Task: estimate the r2SCAN+rVV10 result for cubic Cs2PaBr6 (space group Fm-3m, #225).
Answer: hull distance 0.0 meV/atom, atomisation energy per atom 3.89 eV/atom, ρ_calc 4.82 g cm⁻³ and formation enthalpy with spin-orbit coupling -1.960 eV/atom

Q: What does r2SCAN+U+rVV10 give for triclinic RbAg2MnCl8 (space group P-1, #2)?
A: The hull distance is 54 meV/atom and the ρ_calc is 3.34 g cm⁻³.

Q: What does r2SCAN+rVV10 give for monoclinic C8H16N2O8S2 (space group P21/c, #14)?
A: The hull distance is 153 meV/atom, the atomisation energy per atom is 4.41 eV/atom and the ρ_calc is 1.65 g cm⁻³.

Q: What does r2SCAN+rVV10 give for GdCl2 (space group R3m)?
A: The hull distance is 0.0 meV/atom, the atomisation energy per atom is 4.73 eV/atom and the ρ_calc is 4.86 g cm⁻³.

Task: estimate the r2SCAN+U result for CuMgP4O12 (space group C2/c).
Answer: hull distance 3 meV/atom and ρ_calc 3.20 g cm⁻³

Task: estimate the r2SCAN+rVV10 result for monoclinic KBa2LaS4 (space group P2/m, #10).
Answer: hull distance 63 meV/atom, atomisation energy per atom 5.00 eV/atom and ρ_calc 4.00 g cm⁻³

Task: estimate the r2SCAN+U result for Sr2FePuO6 (space group P21/c).
Answer: hull distance 24 meV/atom, ρ_calc 6.98 g cm⁻³ and formation enthalpy with spin-orbit coupling -2.934 eV/atom

Q: What does r2SCAN+rVV10 give for monoclinic Cs4BrClF2 (space group P2/m, #10)?
A: The hull distance is 54 meV/atom, the atomisation energy per atom is 3.47 eV/atom and the ρ_calc is 4.19 g cm⁻³.

Q: What does r2SCAN+U give for tetragonal CaInMo2O8 (space group I-4, #82)?
A: The hull distance is 60 meV/atom and the ρ_calc is 5.41 g cm⁻³.

Q: What does DFT-r2SCAN give for MgGaO(BO3) (space group Pnma)?
A: The hull distance is 0.0 meV/atom, the atomisation energy per atom is 5.74 eV/atom and the ρ_calc is 4.27 g cm⁻³.

Experimentally, CaAl2O4 (P21/c) has a density of 2.98 g/cm³.
Q: What does DFT-r2SCAN give for CaAl2O4 (space group P21)?
A: The hull distance is 15 meV/atom, the atomisation energy per atom is 6.26 eV/atom and the ρ_calc is 2.94 g cm⁻³.

Task: estimate the DFT-r2SCAN result for cubic FrBH4 (space group F-43m, #216).
Answer: hull distance 0.0 meV/atom, ρ_calc 3.74 g cm⁻³ and formation enthalpy with spin-orbit coupling -0.431 eV/atom

Task: estimate the DFT-r2SCAN result for hexagonal RbSnIO6 (space group P6322, #182).
Answer: hull distance 38 meV/atom, atomisation energy per atom 3.63 eV/atom, ρ_calc 4.60 g cm⁻³ and formation enthalpy with spin-orbit coupling -1.135 eV/atom

Q: What does DFT-r2SCAN give for Fr2PtF6 (space group P-3m1)?
A: The hull distance is 0.0 meV/atom, the ρ_calc is 7.01 g cm⁻³ and the formation enthalpy with spin-orbit coupling is -2.379 eV/atom.

Q: What does r2SCAN+rVV10 give for C17H16Cl2N2 (space group P-1)?
A: The hull distance is 267 meV/atom, the atomisation energy per atom is 4.91 eV/atom and the ρ_calc is 1.42 g cm⁻³.

Q: What does r2SCAN+U+rVV10 give for triclinic TlPbTiBr6 (space group P1, #1)?
A: The hull distance is 23 meV/atom, the ρ_calc is 5.68 g cm⁻³ and the formation enthalpy with spin-orbit coupling is -1.135 eV/atom.